trigonal Sr3Mg2Cu2Sb4 (P-3m1) by r2SCAN+rVV10 => formation energy per atom -0.9 eV per atom
trigonal NbW2 (P-3m1) by r2SCAN meta-GGA => formation energy per atom -0.1 eV per atom
orthorhombic AlSeCl (Pmmn) by rev-vdW-DF2 => formation energy per atom -1.2 eV per atom
monoclinic NaAlSe2O8 (C2/m) by r2SCAN+D3(BJ) (remark: doubtful: it includes the strain energy of another functional's geometry) => formation energy per atom -1.5 eV per atom
Al4Te3S3 (Cm) by MACE-MPA-0 (machine-learned potential) => formation energy per atom -0.8 eV per atom
monoclinic La3Pd4In7 (C2/m) by r2SCAN+rVV10 => formation energy per atom -0.8 eV per atom
rhombohedral Sc4PdNi2Cu (R-3m) by HSE06 hybrid DFT => formation energy per atom -0.6 eV per atom
Mg2B2C (C2/m) by r2SCAN meta-GGA => formation energy per atom 0.3 eV per atom
hexagonal LaNiSn (P-62m) by r2SCAN meta-GGA => formation energy per atom -0.6 eV per atom
monoclinic ordered MgAl0.5In1.5Te4 (C2) by HSE06 hybrid DFT => formation energy per atom -0.6 eV per atom
cubic NbPt7 (Fm-3m) by OFR2 (remark: doubtful: it includes the strain energy of another functional's geometry) => formation energy per atom -0.3 eV per atom
cubic RuC (F-43m) by r2SCAN meta-GGA => formation energy per atom 0.4 eV per atom
Lu5Zr3Co16 (P-4m2) by r2SCAN meta-GGA => formation energy per atom -0.2 eV per atom
trigonal GeSiTe3 (P-31m), no spin by r2SCAN+rVV10 => formation energy per atom -0.1 eV per atom
tetragonal Hf4CoSi (I422) by r2SCAN meta-GGA => formation energy per atom -0.5 eV per atom
Cu3AuAg6 (C2) by mBEEF (remark: doubtful: it includes the strain energy of another functional's geometry) => formation energy per atom 0.1 eV per atom